{"compound": "β-MoGe2", "space_group": "I4/mmm", "method": "PET-MAD-S 1.6 (machine-learned potential)", "cell volume V [Å³]": 90.12, "number of atoms in the cell": 6}
{"compound": "LaCuI4", "space_group": "P4/nbm", "method": "r2SCAN+D4", "cell volume (12 atoms) [Å³]": 432.1}
{"compound": "RbKTe", "space_group": "P4/nmm", "method": "r²SCAN", "volume of the unit cell [Å³]": 267.7, "number of atoms in the cell": 6}
{"compound": "Cd3In", "space_group": "#166", "method": "GGA-PBE", "unit cell volume (hexagonal axes) [Å³]": 289.6, "number of formula units Z": 3}